Computed values

Crystal & Symmetry & Theory & Remark & Net moment [μB per formula unit] \\
\hline
hafnium molybdenum carbide (HfMoC$_2$) & R$\bar{3}$m, rhombohedral & r²SCAN & - & 0.00 \\
Ca2AcPI4 & P3m1 & r²SCAN & - & 0.00 \\
CoMn & R-3m & PBE & doubtful & 0.37 \\
iron aluminum oxide (Fe$_2$AlO$_4$) & C2/c, monoclinic & r2SCAN+U & - & 1.00 \\
chalcopyrite CaGeN$_2$ & - & PBEsol & - & 0.00 \\
GeCu$_2$O$_4$ & C2/c, monoclinic & PBEsol & - & 0.00 \\
TeS2 & P-3m1 & r2SCAN+rVV10 & - & 0.00 \\
strontium vanadium nickel arsenide (SrVNiAs$_2$) & I$\bar{4}$m2, tetragonal & LDA & other calculations of this phase find no net moment & 0.94 \\
CsGdIn7Ga3Te12 & I222 & r2SCAN+rVV10 & the magnetic order is undecided & 7.00 \\
CoPd4Ni2Fe & P4mm & r²SCAN & another spin order may be lower & 8.29 \\
Cd$_8$HgMg$_7$Te$_4$Se$_{12}$ & P1, triclinic & HSEsol & - & 0.00 \\
LiNiO$_2$ (lithium nickelate) & C2/m, monoclinic & r2SCAN+U & - & 0.00 \\
Zr15WN16 & Im-3m & r²SCAN & - & 0.00 \\
Sc-Zr-Al compound ScZrAl & P4/nmm, tetragonal & r²SCAN & - & 0.13 \\
strontium magnesium zinc phosphide (SrMgZn$_4$P$_4$) & P$\bar{3}$m1, trigonal & r²SCAN & - & 0.00 \\
lead terbium selenide (Pb$_3$Tb$_{14}$Se$_{24}$) & C2, monoclinic & r2SCAN+rVV10 & 4f moments left out & 0.00 \\
LaB2N3 & P63/mcm & r²SCAN & - & 0.00 \\
Ni2Pd3Cu4 & C2/m & r²SCAN & - & 0.00 \\
NiSr$_2$O$_3$Cl & P4/nmm, tetragonal & r2SCAN+rVV10 & - & 1.00 \\
antiperovskite Ca3BiN & Pm-3m & PBEsol & - & 0.00 \\
La-Pd-In compound LaPdIn$_2$ & Cmcm, orthorhombic & r²SCAN & - & 0.00 \\
CrSrP$_2$O$_7$ & P2$_1$/c, monoclinic & r2SCAN+U & - & 0.00 \\
lanthanum titanium iron oxide (LaTi$_2$FeO$_6$) & R3, rhombohedral & OFR2 & another spin order may be lower & 3.00 \\
SrPt2Zn3 & P6/mmm & r²SCAN & - & 0.00 \\